Simulation summary

Formula, Space group, Functional, Result
Cu6ZnSn, P-6m2, r2SCAN, energy above hull (E_hull) 36 meV atom⁻¹; cohesive energy of the solid 3.51 eV per atom; total density of states (TDOS) at EF 0.31 per eV per atom; bare Sommerfeld coefficient 5.76 mJ/(mol K²); crystal density 9.05 g/cm3; E_form (SOC) -0.001 eV per atom
Zr₅CuSb₃, No. 193, r2SCAN, energy above hull (E_hull) 0.0 meV atom⁻¹; cohesive energy of the solid 5.22 eV per atom; total density of states (TDOS) at EF 0.48 per eV per atom; bare Sommerfeld coefficient 10.08 mJ/(mol K²); crystal density 7.86 g/cm3; E_form (SOC) -0.776 eV per atom
In₂AsSe, No. 166, r2SCAN, energy above hull (E_hull) 117 meV atom⁻¹; cohesive energy of the solid 2.97 eV per atom; total density of states (TDOS) at EF 0.19 per eV per atom; bare Sommerfeld coefficient 1.80 mJ/(mol K²); crystal density 6.70 g/cm3
Pd₅Au₂Sn, No. 139, r2SCAN, energy above hull (E_hull) 0.0 meV atom⁻¹; cohesive energy of the solid 4.15 eV per atom; total density of states (TDOS) at EF 0.17 per eV per atom; bare Sommerfeld coefficient 3.28 mJ/(mol K²); crystal density 13.48 g/cm3; E_form (SOC) -0.322 eV per atom
Rb₃Cd₂O₄, No. 12, r2SCAN, energy above hull (E_hull) 101 meV atom⁻¹; cohesive energy of the solid 2.88 eV per atom; total density of states (TDOS) at EF 0.43 per eV per atom; bare Sommerfeld coefficient 9.00 mJ/(mol K²); crystal density 4.70 g/cm3
La₈CoIrPt₂, No. 10, r2SCAN, energy above hull (E_hull) 79 meV atom⁻¹; cohesive energy of the solid 5.13 eV per atom; total density of states (TDOS) at EF 0.70 per eV per atom; bare Sommerfeld coefficient 19.7 mJ/(mol K²); crystal density 7.46 g/cm3; E_form (SOC) -0.563 eV per atom
Y3Pd5Ag, P63/mcm, r2SCAN, energy above hull (E_hull) 57 meV atom⁻¹; cohesive energy of the solid 4.75 eV per atom; total density of states (TDOS) at EF 0.43 per eV per atom; bare Sommerfeld coefficient 9.18 mJ/(mol K²); crystal density 8.65 g/cm3
Sc₂ZrAuN, No. 123, r2SCAN, energy above hull (E_hull) 33 meV atom⁻¹; cohesive energy of the solid 5.63 eV per atom; total density of states (TDOS) at EF 0.59 per eV per atom; bare Sommerfeld coefficient 6.95 mJ/(mol K²); crystal density 7.66 g/cm3; E_form (SOC) -1.261 eV per atom